DFT results

## Mo (110) grown on Bi₂Sn₂O₇ (110)
r2SCAN+rVV10 results
remark: this method failed a lab check: work of separation
work of separation W_sep: 2.44 J/m2

## (130)-oriented SrMg₅Ge₂ surface (space group Immm)
LDA results
surface energy: 0.8 J/m2

## Sm₂Ta₂O₇Cl₂ (space group C2/m), temperature: 300 K
r²SCAN results
median MFP of heat-carrying phonons: 24 nm
median phonon group velocity (heat-carrying modes): 2.6 km/s
median τ of heat-carrying phonons: 8.9 ps

## La₄PdO₇ (space group C2/m)
r2SCAN + spin-orbit coupling results
remark: The undoped crystal's own electrons and holes change the coefficient by 10 μV/K or more up to 10¹⁸ per cm³ at 600 K and up to 10²⁰ at 900 K, and the second set's often at heavier doping and lower temperature too. Those values, of which some even have their sign reversed, hang on the gap, and on giving electrons and holes the same relaxation time. r2SCAN usually makes a gap too narrow. HSE06 gives these bands a gap of 2.17 eV
intrinsic thermopower at 600 K with a scattering rate proportional to the density of states: -612 uV/K
intrinsic thermopower at 900 K with a scattering rate proportional to the density of states: -446 uV/K